Calculated properties

At the r2SCAN with HSE06 band edges level, a substitutional Ir impurity at the Ti site in rutile (titanium dioxide) (remark: further charges may be stable) shows a no. of unpaired e⁻ (charge +2) of 3, a no. of unpaired e⁻ (charge +1) of 2, a no. of unpaired e⁻ (charge 0) of 1 and a no. of unpaired e⁻ (charge -1) of 0.00.
At the DFT (PBEsol) level, the (010) surface of MgNiSi in Pnma (4.0 Å film) shows a surface energy γ of 1.43 J/m^2.
At the HSE06 hybrid DFT level, In$_{2}$MnIO$_{8}$ in #65 shows a calculated smallest valence-to-conduction band separation at the same k-point of 2.61 eV and a calculated band gap in the presence of spin-orbit coupling of 2.46 eV.
According to r2SCAN meta-GGA, GaMnInF$_{6}$ in #149 (under biaxial strain of +3% in the (0001) plane, other dimensions fixed) has a magnetization M of 0.56 μB per atom.
According to r2SCAN meta-GGA, In$_{2}$Rh$_{3}$Sc in #65 has an avg. Bader charge (Sc) of 1.60 e, an avg. Bader charge (Rh) of -0.91 e and an avg. Bader charge (In) of 0.56 e.
According to DFT (PBEsol), GaNi$_{4}$Pt$_{4}$ (100) in #139 (7.8 Å thick film) has a mean nearest-neighbour (NN) spacing of 2.479 Å, a film thickness (nucleus to nucleus) of 6.522 Å and a minimum nearest-neighbour distance of 2.396 Å.
According to HSE06 hybrid DFT, CuAg$_{8}$F$_{6}$ in #2 has a maximum magnitude of the atomic-sphere moment μ(Cu) of 0.81 μ_B.
At the r2SCAN shifted to the HSE06 gap level, SnZnAcH in #156 shows a calculated onset energy in excess of the band gap E$_{g}$ of 0.53 eV, a direct absorption edge (α = 10 μm⁻¹) of 1.65 eV, an absorption coefficient at 589 nm from direct transitions of 70 per μm and an ideal solar cell efficiency for a 0.5 μm thick absorber with direct absorption only of 14.0 %.
According to r2SCAN meta-GGA, Ni$_{2}$SrBaSi$_{2}$ in #99 (remark: without LO-TO splitting) has a maximum zone-center phonon frequency (no LO-TO splitting) of 360 cm^-1.
According to HSE06 hybrid DFT, V$_{2}$Ba$_{2}$OSe$_{2}$F$_{2}$ in #139 has a calculated smallest valence-to-conduction band separation at the same k-point of 2.59 eV.
According to r2SCAN+rVV10, tetragonal InGaSb$_{2}$ (001) [zincblende (100)]/chalcopyrite CuInTe$_{2}$ (001), fit 3 has a minimum atom–atom separation across the interface of 2.53 Å.
At the r2SCAN meta-GGA level, a neutral O vacancy in A-type Y2O3 in P-3m1 (site 1a at 0 0 0, O-rich) shows an unrelaxed formation energy E$_{f}$ of 6.76 eV and a ΔM$_{net}$ of 0.0 μ_B.